Calculated properties

- Na2GeBr4 in Cmmm: LDA conventional cell volume (Z = 2) 376.9 Å³, volume per atom 26.92 Å³
- Tl in Im-3m: PBE unit-cell volume (2 atoms) 62.96 Å³, volume per atom 31.48 Å³